Calculated properties

r2SCAN with HSE06 band edges run on orthorhombic Ca2SnO4 (dicalcium stannate) (space group Imma, #74), O_i, in the growth that favours it most (remark: further charges may be stable) finished: formation energy with Fermi level at valence band top (charge 0) = 1.40 eV, formation energy with Fermi level at valence band top (charge -1) = 4.68 eV, formation energy with Fermi level at valence band top (charge -2) = 6.95 eV